At the r²SCAN with HSE06 band edges level, La at the Sr position in orthorhombic strontium stannate (Cmcm) (optimal growth conditions for forming the defect) shows a formation energy with Fermi level in mid gap of -0.66 eV.
At the r²SCAN+rVV10 with HSE06 band edges level, Sn at the Sb position in wurtzite gallium antimonide (P6_3mc) (optimal growth conditions for forming the defect) shows a formation energy with Fermi level in mid gap of 0.01 eV.